crystal & symmetry & functional & switching energy barrier ΔE (upper limit) [meV/atom] & upper bound to the double-well depth of the polar distortion [meV/atom] & upper bound on the theoretical polarization switching field [MV/cm] & energy of the nonpolar reference structure relative to the polar phase [meV/atom] \\
\hline
orthorhombic InNbTeO$_{5}$(TeO$_{3}$) & #29 & DFT (r2SCAN) & 135 & 67.4 & 74.5 & 101 \\